## ordered Ge0.5Si2.5N4 (space group Pm, no. 6)
PET-OMAD-S+D3(BJ) (machine-learned potential) results
volume of the conventional unit cell (14 atoms): 149.0 Å³

## ILi6NO5 (space group F-43m, no. 216)
r2SCAN+D3(BJ)-ATM results
volume of the conventional unit cell (52 atoms): 553.2 Å³

## C2HfSiV3 (space group Cmcm, no. 63)
hybrid DFT (HSE06) results
unit cell volume: 331.4 Å³
number of atoms in the cell: 28

## TiTaAl4 intermetallic (space group Amm2, no. 38)
DFT (PBEsol) results
unit-cell volume: 188.4 Å³
number of atoms in the cell: 12

## BBaF3O (space group Cc, no. 9)
DFT (r2SCAN) results
volume of the conventional unit cell: 610.6 Å³
number of formula units Z: 8
volume per atom: 12.72 Å³

## Cs2Au5In8 intermetallic (space group R-3m, no. 166)
DFT (r2SCAN) results
unit cell volume (hexagonal axes): 1319 Å³
number of atoms in the cell: 45

## TaInS2 (tantalum indium sulfide) (space group P-6m2, no. 187)
DFT (PBEsol) results
volume of the unit cell: 81.11 Å³
number of atoms in the cell: 4

## L21 GaNbNi2
DFT (r2SCAN) results
cell volume V: 208.7 Å³
number of atoms in the cell: 16

## Ba2IKO6 (space group P2_1/c, no. 14)
DFT (PBE) results
cell volume V (20 atoms): 341.2 Å³
volume per atom: 17.06 Å³

## Ga2Ti7O6 (gallium titanium oxide) (space group C2/m, no. 12)
r2SCAN+rVV10 results
conventional cell volume (30 atoms): 351.9 Å³
volume per atom: 11.73 Å³

## Ba2TiMnO6 (barium titanium manganese oxide) (space group Fm-3m, no. 225)
DFT (r2SCAN) results
remark: not the ground state
unit cell volume (Z = 4): 490.7 Å³

## L12 MnPd3 (space group Pm-3m)
DFT (r2SCAN) results
volume of the conventional unit cell (Z = 1): 59.40 Å³